First-principles data

Task: estimate the PET-OMat-S (machine-learned potential) result for Rh7In [Fm-3m].
Answer: compression modulus 220 GPa

Q: What does r2SCAN meta-GGA give for rhombohedral Mg2Pt3Sb [R-3m]?
A: The compression modulus is 145 GPa.

Q: What does r2SCAN meta-GGA give for ZrCu9In2 [R-3m]?
A: The compression modulus is 135 GPa.

Q: What does PET-OMat-S (machine-learned potential) give for orthorhombic Co2Cu3Al3 [Pmmm]?
A: The compression modulus is 140 GPa.

Q: What does r2SCAN meta-GGA give for tetragonal CrPd6Bi [P4/mmm]?
A: The compression modulus is 154 GPa.

Task: estimate the OFR2 result for hcp magnesium metal.
Answer: compression modulus 41 GPa
Experiment gives Mg (P63/mmc) a bulk modulus of 34 GPa (polycrystal, 293 K).

Task: estimate the r2SCAN meta-GGA result for orthorhombic SrO3 [Aea2].
Answer: compression modulus 65 GPa

Task: estimate the r2SCAN meta-GGA result for triclinic Ba4ZrN4 [P-1].
Answer: compression modulus 57 GPa

Q: What does r2SCAN meta-GGA give for rock-salt ZrC [Fm-3m]?
A: The compression modulus is 231 GPa.
Experimentally, it has a bulk modulus of 214.2 GPa (NaCl type (B1), 298 K, porous sample, density 6.118 g/cm3).

Task: estimate the r2SCAN meta-GGA result for tetragonal Nb4SiB [P4/mcc].
Answer: compression modulus 213 GPa

Q: What does r2SCAN+rVV10 give for C8H13NO2 [P21]?
A: The compression modulus is 11 GPa.

Task: estimate the r2SCAN meta-GGA result for SrCa2Mg3 [P4/mmm].
Answer: compression modulus 24 GPa

Q: What does r2SCAN meta-GGA give for RhPt7 [Fm-3m]?
A: The compression modulus is 256 GPa.

Task: estimate the r2SCAN+rVV10 result for triclinic C8H10N4O5 [P-1].
Answer: compression modulus 20 GPa

Task: estimate the r2SCAN meta-GGA result for hexagonal AuRhO2 [P63/mmc].
Answer: compression modulus 189 GPa

Q: What does r2SCAN meta-GGA give for tetragonal YZnIn2 [P4/mmm]?
A: The compression modulus is 67 GPa.

Q: What does DFT (PBEsol) give for tetragonal Rb2TeO4 (rubidium tellurate) [I4/mmm]?
A: The compression modulus is 59 GPa.

Task: estimate the HSE06 hybrid DFT result for tetragonal EuAl2GaSi [I4mm].
Answer: compression modulus 63 GPa

Task: estimate the r2SCAN meta-GGA result for Pd8Au3 [C2/m].
Answer: compression modulus 175 GPa

Q: What does r2SCAN meta-GGA give for rhombohedral Zr7I6Br8 [R3]?
A: The compression modulus is 20 GPa.

Q: What does r2SCAN+rVV10 give for rhombohedral C21H15BiO6 [R3]?
A: The compression modulus is 16 GPa.

Q: What does r2SCAN+rVV10 give for monoclinic CsRbSiTeS2 [C2/m]?
A: The compression modulus is 16 GPa.

Q: What does r2SCAN meta-GGA give for monoclinic La3Re2O10 [C2/m]?
A: The compression modulus is 133 GPa.

Q: What does r2SCAN meta-GGA give for cubic Sr2AuScO6 [Fm-3m]?
A: The compression modulus is 158 GPa.